formula; symmetry; method; bulk modulus B [GPa]
Zr2Ni2As3; C2/m; r2SCAN; 138
Zr8C4ON3; R-3m; r2SCAN; 239
Cu2CoPbSe4; I-42m; PET-OMat-S (machine-learned potential); 55
Cu2AsTe4; P-42m; r2SCAN+rVV10; 43
Sn2Si3Ge3; Cm; LDA; 70
Zr3PdN; Cmcm; r2SCAN; 163
Zr6As2S; C2/m; r2SCAN; 128
SbOCl (antimonyl chloride); P21/c; r2SCAN; 16
Li4Mg4Bi3As; P-43m; PBEsol; 37
BaSr3Zn2; C2/m; r2SCAN; 13
CaFe4Al8; I4/mmm; r2SCAN; 102
Nb3C2O2; R-3m; r2SCAN; 108
AgF3; P6122; r2SCAN; 37
Cs5ClI4; Immm; PBEsol; 10
La3Ni4; Immm; r2SCAN; 62
Au2RuF8; P-1; r2SCAN+rVV10; 29